r2SCAN meta-GGA run on ordered Mg0.75Zn0.25Se0.5Te0.5 (C2) finished: average bond length from Zn to its 4 closest atoms = 2.571 angstrom, average bond length from Mg to its 4 closest atoms = 2.685 angstrom